Calculated properties

InAlO2 (R-3m) by CHGNet 0.3.0 (machine-learned potential) → conventional cell volume (hexagonal axes) 148.1 Å³, number of atoms in the cell 12
InAu (Pm-3m, No. 221) by WC → conventional cell volume (Z = 1) 40.72 Å³
Ca3MgCuAg (I4/mmm) by PBEsol → conventional cell volume (Z = 4) 606.4 Å³
MgPtRhIn (F-43m, No. 216) by PET-OMAD-S (machine-learned potential) → conventional cell volume (Z = 4) 252.8 Å³